DFT results

Rb3V5O14 [P31m], temp. 300 K
functional: r2SCAN meta-GGA
cubic anharmonicity of the forces at classical thermal amplitudes as a percentage of the harmonic term: 15

Ca2NiTeO6 [P2_1/c], temp. 600 K
functional: r2SCAN+U
cubic anharmonicity of the forces at classical thermal amplitudes as a percentage of the harmonic term: 20
percent 4-phonon contribution to τ⁻¹ of heat-carrying phonons: 14
percentage of κ_lat carried by phonon coherences: 22

LaTiAsO2 [Cmcm], temp. 300 K
functional: r2SCAN meta-GGA
cubic anharmonicity of the forces at classical thermal amplitudes as a percentage of the harmonic term: 17
percent 4-phonon contribution to τ⁻¹ of heat-carrying phonons: 10
percentage of κ_lat carried by phonon coherences: 3

CrSbO5 [C2/c], temp. 300 K
functional: r2SCAN+U
cubic anharmonicity of the forces at classical thermal amplitudes as a percentage of the harmonic term: 16
percent 4-phonon contribution to τ⁻¹ of heat-carrying phonons: 13
percentage of κ_lat carried by phonon coherences: 3

AgSO4 [P-1], temp. 300 K
functional: r2SCAN meta-GGA
cubic anharmonicity of the forces at classical thermal amplitudes as a percentage of the harmonic term: 14

KZn4SbO7 [P6_3mc], temp. 300 K
functional: r2SCAN meta-GGA
cubic anharmonicity of the forces at classical thermal amplitudes as a percentage of the harmonic term: 18
percent 4-phonon contribution to τ⁻¹ of heat-carrying phonons: 19
percentage of κ_lat carried by phonon coherences: 8

Sr3Y(BO3)3 [R-3], at 300 K
functional: r2SCAN meta-GGA
cubic anharmonicity of the forces at classical thermal amplitudes as a percentage of the harmonic term: 14
percent 4-phonon contribution to τ⁻¹ of heat-carrying phonons: 22
percentage of κ_lat carried by phonon coherences: 44

PtSnSe [Pca2_1], temp. 300 K
functional: r2SCAN meta-GGA
cubic anharmonicity of the forces at classical thermal amplitudes as a percentage of the harmonic term: 15
percent 4-phonon contribution to τ⁻¹ of heat-carrying phonons: 3
percentage of κ_lat carried by phonon coherences: 1

BaAl2SnS6 [C2/c], temp. 600 K
functional: r2SCAN+rVV10
cubic anharmonicity of the forces at classical thermal amplitudes as a percentage of the harmonic term: 26
percent 4-phonon contribution to τ⁻¹ of heat-carrying phonons: 13
percentage of κ_lat carried by phonon coherences: 24

Ga3AlP4 [P-43m], temp. 600 K
functional: r2SCAN meta-GGA
cubic anharmonicity of the forces at classical thermal amplitudes as a percentage of the harmonic term: 21
percent 4-phonon contribution to τ⁻¹ of heat-carrying phonons: 16
percentage of κ_lat carried by phonon coherences: 1

BaMn(PO4)F2 [P2_1/c], temp. 300 K
functional: r2SCAN+U
cubic anharmonicity of the forces at classical thermal amplitudes as a percentage of the harmonic term: 15
percent 4-phonon contribution to τ⁻¹ of heat-carrying phonons: 17
percentage of κ_lat carried by phonon coherences: 32

CuZrTiO5 [P2_12_12_1], temp. 300 K
functional: r2SCAN meta-GGA
cubic anharmonicity of the forces at classical thermal amplitudes as a percentage of the harmonic term: 15
percent 4-phonon contribution to τ⁻¹ of heat-carrying phonons: 6
percentage of κ_lat carried by phonon coherences: 23

AgGaSiSe4 [I-4], temp. 300 K
functional: r2SCAN+rVV10
cubic anharmonicity of the forces at classical thermal amplitudes as a percentage of the harmonic term: 18
percent 4-phonon contribution to τ⁻¹ of heat-carrying phonons: 16
percentage of κ_lat carried by phonon coherences: 4

LuOBr [P4/nmm], temp. 600 K
functional: r2SCAN+rVV10
cubic anharmonicity of the forces at classical thermal amplitudes as a percentage of the harmonic term: 20
percent 4-phonon contribution to τ⁻¹ of heat-carrying phonons: 20
percentage of κ_lat carried by phonon coherences: 6

MgBeSe2 [Cm], at 600 K
functional: r2SCAN meta-GGA
cubic anharmonicity of the forces at classical thermal amplitudes as a percentage of the harmonic term: 27
percent 4-phonon contribution to τ⁻¹ of heat-carrying phonons: 16
percentage of κ_lat carried by phonon coherences: 2

Y3AlVS7 [P6_3], temp. 600 K
functional: r2SCAN meta-GGA
cubic anharmonicity of the forces at classical thermal amplitudes as a percentage of the harmonic term: 24
percent 4-phonon contribution to τ⁻¹ of heat-carrying phonons: 10
percentage of κ_lat carried by phonon coherences: 27